Calculated properties

At the LDA level, the Ge(As) defect (site 6 of 6) in Al2Ga3InAs6 (#1) (site fraction 1/12) shows a calculated gap between filled and empty levels of 0.000 eV.